Calculations on Cd5SSe2Te2 (space group R3m, No. 160) with hybrid DFT (HSE06) yield an energy of formation of -0.50 eV/atom.
Calculations on YMn2GeN (space group Cmcm, No. 63) with DFT (r2SCAN) yield an energy of formation of -0.86 eV/atom.
Calculations on CdNb2O6 (space group Pbcn) with r2SCAN+rVV10 yield an energy of formation of -2.65 eV/atom.
Calculations on Y9C (space group R-3m) with DFT (r2SCAN) yield an energy of formation of -0.11 eV/atom.
With DFT (r2SCAN), we obtain for intermetallic MoRh2Al8 (space group Immm, No. 71) an energy of formation of -0.61 eV/atom.
With DFT (r2SCAN), we obtain for SrPd8P2 (space group C2/m) an energy of formation of -0.61 eV/atom.
With DFT (r2SCAN), we obtain for the hafnium iron silicide Hf4Fe4Si7 (space group I4/mmm, No. 139) an energy of formation of -0.64 eV/atom.
With DFT (r2SCAN), we obtain for Hf2Ta4Si3Ge (space group Amm2, No. 38) an energy of formation of -0.64 eV/atom.